[r2SCAN meta-GGA] CoBe [Pm-3m], (100) surface: adsorption energy of O by r2SCAN = -1.27 eV, adsorption energy of C by r2SCAN = 1.01 eV, adsorption energy of C less that of O by r2SCAN = 2.285 eV